First-principles data

crystal & space group & functional & result \\
\hline
MoBaO3 & P6_3/mmc & DFT (r2SCAN) & cell volume V (Z = 6) 409.2 Å³ \\
PdBaAs2 & Cmcm & DFT (r2SCAN) & cell volume V 377.9 Å³; number of atoms in the cell 16 \\
CuRbCs4Sb2 & R-3m & DFT (PBEsol) & cell volume V (hexagonal axes, Z = 3) 1013 Å³; volume per atom 42.20 Å³ \\
Sr2Se3S3 & P1 & DFT (PBEsol) & cell volume V 203.4 Å³; number of formula units Z 1 \\
NbTiC2 & R-3m & LAK & cell volume V (hexagonal axes, 12 atoms) 132.6 Å³ \\
MgB & P6_3/mmc & DFT (r2SCAN) & cell volume V (4 atoms) 52.68 Å³ \\
X2-Y2SiO5 & C2/c & PBE+D3 & cell volume V (64 atoms) 859.5 Å³; volume per atom 13.43 Å³ \\
NiAs-type TiS & - & vdW-DF3-opt1 & cell volume V 57.94 Å³; number of formula units Z 2 \\
IrCo3Nb4 & I4/mmm & hybrid DFT (HSE06) & cell volume V 228.1 Å³; number of formula units Z 2 \\
Pd7Ta & Fm-3m & EAM (force field) & cell volume V 486.5 Å³; number of atoms in the cell 32 \\
Ni6Pt2Fe & C2/m & DFT (r2SCAN) & cell volume V (Z = 2) 214.0 Å³ \\
SnGa2AgSr & Imm2 & BLYP & cell volume V (Z = 2) 263.7 Å³; volume per atom 26.37 Å³ \\